Compound, Symmetry, Theory, Result
MgCd2ZnSe4, "I-42m, No. 121", r²SCAN+rVV10, volume of the unit cell 419.4 Å³; number of formula units Z 2; volume per atom 26.21 Å³
GaAl2Sb3, Cc, PET-MAD-S 1.6 (machine-learned potential), cell volume V 704.3 Å³; number of formula units Z 4
NbRh3Co3Al, "Amm2, No. 38", DFT (PBEsol), unit cell volume (Z = 2) 202.9 Å³
BaNi2Ge, "Pmmn, No. 59", r2SCAN meta-GGA, cell volume (8 atoms) 163.8 Å³
Ag4CuAuN2Te8, "P-4, No. 81", DFT-LDA, unit cell volume 393.0 Å³; number of formula units Z 1; volume per atom 24.57 Å³
Fe5Pd2PtNi2, P4mm, r2SCAN meta-GGA, volume of the conventional unit cell 128.0 Å³; number of atoms in the cell 10; volume per atom 12.80 Å³
BaAl2O(BO3)2, R32, rev-vdW-DF2, "volume of the unit cell (hexagonal axes, 36 atoms) 540.4 Å³"
β-FeB, "Pnma, No. 62", r²SCAN+D3, conventional cell volume (Z = 4) 64.24 Å³
Sr2AuAs, "Amm2, No. 38", r²SCAN+rVV10, cell volume 227.0 Å³; number of atoms in the cell 8
Ag3Cu4F12, I4mm, r2SCAN meta-GGA, conventional cell volume 474.2 Å³; number of formula units Z 2; volume per atom 12.48 Å³
galena (PbS), "Fm-3m, No. 225", PET-OMat-S (machine-learned potential), unit cell volume (8 atoms) 216.4 Å³
In3PAsSb, "P3m1, No. 156", DFT (PBEsol), conventional cell volume 175.9 Å³; number of formula units Z 1; volume per atom 29.32 Å³